Simulation summary

formula  symmetry  case  theory  result
tetragonal Ba1 Co2 O8 V2  I41/acd  (101) surface plane, top layer O (out of CoO2), then CoO (out of CoO2) and O  r2SCAN+U  out-of-plane displacement of outer oxygen atoms (positive away from the slab centre) -0.17 Å
tetragonal Se4 Sr5 Te1  I4/m  (110) surface plane, top layer a half layer of SrTe, then SrSe  r2SCAN+rVV10  out-of-plane displacement of outer strontium atoms (positive away from the slab centre) -0.16 Å; out-of-plane displacement of outer tellurium atoms (positive away from the slab centre) 0.24 Å
ThTi2O6  C2/c  (111) surface, ending in O over O and TiO2  DFT-r2SCAN  out-of-plane displacement of outer oxygen atoms (positive away from the slab centre) -0.08 Å